[r²SCAN+rVV10] C12H18IN [P21]: mean Bader basin volume V_Bader of C = 10.0 Å3, mean Bader basin volume V_Bader of H = 6.5 Å3, mean Bader basin volume V_Bader of N = 7.2 Å3, mean Bader basin volume V_Bader of I = 54.3 Å3
[DFT (r2SCAN)] ordered Na1.5Li0.5ZrO3 [C2/m]: mean Bader basin volume V_Bader of Na = 8.0 Å3, mean Bader basin volume V_Bader of Li = 3.4 Å3, mean Bader basin volume V_Bader of Zr = 10.1 Å3, mean Bader basin volume V_Bader of O = 15.9 Å3
[DFT (r2SCAN)] Ni2PtGe [P4/mmm]: mean Bader basin volume V_Bader of Ni = 10.4 Å3, mean Bader basin volume V_Bader of Pt = 16.9 Å3, mean Bader basin volume V_Bader of Ge = 12.2 Å3
[DFT (r2SCAN)] Sc2HfRh [Cmcm]: mean Bader basin volume V_Bader of Sc = 13.0 Å3, mean Bader basin volume V_Bader of Hf = 27.1 Å3, mean Bader basin volume V_Bader of Rh = 30.0 Å3